DFT results

largely disordered NiZr on amorphous Al2O3 by r²SCAN with HSE06 band edges (remark: a learned potential made the glass; doubtful) -> hole barrier 4.896 eV
NiTi/a-Al2O3 by r²SCAN with HSE06 band edges (remark: a learned potential made the glass; doubtful) -> hole barrier 4.515 eV